Simulation summary

When OsGa2 in Fddd is calculated with r²SCAN shifted to the HSE06 gap, the long-wavelength refractive index is 4.36, the ε_inf is 19.0, the 589 nm refractive index is 6.37, the optical anisotropy Δn in the long-wavelength limit is 0.240, the optical birefringence at 589 nm is 1.244 and the direct optical absorption onset E_onset at 1 μm⁻¹ is 1.58 eV. When ZnWO3F2 in Cmcm is calculated with r²SCAN shifted to the HSE06 gap, the long-wavelength refractive index is 1.91, the ε_inf is 3.63, the 589 nm refractive index is 1.95, the optical anisotropy Δn in the long-wavelength limit is 0.083, the optical birefringence at 589 nm is 0.097 and the Abbe coefficient is 32. When BaAg2SnSe3S in P1 is calculated with r²SCAN+rVV10 shifted to the HSE06 gap, the long-wavelength refractive index is 2.61, the ε_inf is 6.80, the 589 nm refractive index is 2.91, the optical anisotropy Δn in the long-wavelength limit is 0.197, the optical birefringence at 589 nm is 0.307 and the direct optical absorption onset E_onset at 1 μm⁻¹ is 2.21 eV. We ran r²SCAN+rVV10 shifted to the HSE06 gap on Cs3TbEr2S6 in C2/m and found that its long-wavelength refractive index is 2.18, its ε_inf is 4.75, its 589 nm refractive index is 2.28, its optical anisotropy Δn in the long-wavelength limit is 0.053, its optical birefringence at 589 nm is 0.066 and its Abbe coefficient is 16. We ran r²SCAN shifted to the HSE06 gap on Ag5Bi2F12 in C2/m and found that its long-wavelength refractive index is 2.27, its ε_inf is 5.15, its optical anisotropy Δn in the long-wavelength limit is 0.666, its optical birefringence at 589 nm is 1.269 and its direct optical absorption onset E_onset at 1 μm⁻¹ is 1.42 eV. We ran r²SCAN+rVV10 shifted to the HSE06 gap on C12H20AuF6N4Sb in P-1 and found that its long-wavelength refractive index is 1.66, its ε_inf is 2.74, its 589 nm refractive index is 1.68, its optical anisotropy Δn in the long-wavelength limit is 0.194, its optical birefringence at 589 nm is 0.216 and its Abbe coefficient is 34. When Li4CrReO6 in C2 is calculated with r²SCAN+U shifted to the HSE06 gap, the long-wavelength refractive index is 2.16, the ε_inf is 4.68, the 589 nm refractive index is 1.73, the optical anisotropy Δn in the long-wavelength limit is 0.226, the optical birefringence at 589 nm is 1.131 and the direct optical absorption onset E_onset at 1 μm⁻¹ is 1.78 eV. We ran r²SCAN shifted to the HSE06 gap on AgCr5S8 in P21/m and found that its long-wavelength refractive index is 3.15, its ε_inf is 9.90, its 589 nm refractive index is 3.90, its optical anisotropy Δn in the long-wavelength limit is 0.106, its optical birefringence at 589 nm is 0.313 and its direct optical absorption onset E_onset at 1 μm⁻¹ is 1.57 eV. We ran r²SCAN+U shifted to the HSE06 gap on SrTiF5 in P21/c and found that its long-wavelength refractive index is 1.52, its ε_inf is 2.31, its 589 nm refractive index is 1.53, its optical anisotropy Δn in the long-wavelength limit is 0.031, its optical birefringence at 589 nm is 0.032 and its Abbe coefficient is 70. When Cs3Pb2PaS6 in C2/m is calculated with r²SCAN+rVV10 shifted to the HSE06 gap, the long-wavelength refractive index is 2.35, the ε_inf is 5.53, the 589 nm refractive index is 2.49, the optical anisotropy Δn in the long-wavelength limit is 0.176, the optical birefringence at 589 nm is 0.236 and the Abbe coefficient is 12. We ran r²SCAN+rVV10 shifted to the HSE06 gap on C16H18S2 in P-1 and found that its long-wavelength refractive index is 1.82, its ε_inf is 3.32, its 589 nm refractive index is 1.87, its optical anisotropy Δn in the long-wavelength limit is 0.338, its optical birefringence at 589 nm is 0.387 and its Abbe coefficient is 23. When C2H9GaN2 in Cc is calculated with r²SCAN+rVV10 shifted to the HSE06 gap, the long-wavelength refractive index is 1.63, the ε_inf is 2.66, the 589 nm refractive index is 1.65, the optical anisotropy Δn in the long-wavelength limit is 0.017, the optical birefringence at 589 nm is 0.018 and the Abbe coefficient is 46.